Within DFT-PBEsol, CrSn2 in I4/mmm, #139 (remark: doubtful: it relaxed to a cell whose proportions differ from the given one's by over 8%) is found to have a unit-cell volume (6 atoms) of 109.4 Å³.
Au was studied in DFT-PBEsol, where its unit-cell volume (4 atoms) equals 68.08 Å³ and its volume per atom equals 17.02 Å³.
Within HSEsol+SOC, Ag7In in Fm-3m is found to have a unit-cell volume (Z = 4) of 553.2 Å³.
Na4PaU3S8 in R-3m, #166 was studied in DFT-r2SCAN, where its unit-cell volume (hexagonal axes) equals 1123 Å³ and its number of formula units Z equals 3.
Within DFT-PBE, CrNi2Pb3 in I4_1/amd, #141 is found to have a unit-cell volume of 986.4 Å³ and a number of formula units Z of 8.
MoSiC2 in P3m1, #156 was studied in DFT-PBEsol, where its unit-cell volume (Z = 2) equals 90.83 Å³.
Li2RhGa in F-43m, #216 was studied in optB88-vdW, where its unit-cell volume (16 atoms) equals 213.6 Å³ and its volume per atom equals 13.35 Å³.
Within DFT-PBEsol, W2RuPd2Si4 in P3m1, #156 is found to have a unit-cell volume (Z = 1) of 145.5 Å³.
Within r²SCAN+U, Y2V2O7 in Fd-3m is found to have a unit-cell volume (Z = 8) of 1001 Å³ and a volume per atom of 11.37 Å³.
AlB2-type MoB2 was studied in DFT-PBEsol, where its unit-cell volume (Z = 1) equals 25.91 Å³ and its volume per atom equals 8.638 Å³.
Sr2ScTaO6 in P4/mmm, #123 was studied in DFT (LDA), where its unit-cell volume equals 127.9 Å³, its number of formula units Z equals 1 and its volume per atom equals 12.79 Å³.
Mg4In3Ga in P4/mmm, #123 was studied in DFT-PBEsol, where its unit-cell volume (8 atoms) equals 170.9 Å³.
Within DFT-r2SCAN, BaRh12Si6 in R-3m, #166 is found to have a unit-cell volume (hexagonal axes, Z = 3) of 877.8 Å³.
Within DFT (LDA), TaTiCN in R3m is found to have a unit-cell volume (hexagonal axes, 12 atoms) of 120.7 Å³ and a volume per atom of 10.05 Å³.
LaIrAl6 in P4/mmm was studied in DFT-r2SCAN, where its unit-cell volume (8 atoms) equals 154.9 Å³.
TiNbSi in P3m1, #156 was studied in DFT-r2SCAN, where its unit-cell volume equals 52.06 Å³, its number of formula units Z equals 1 and its volume per atom equals 17.35 Å³.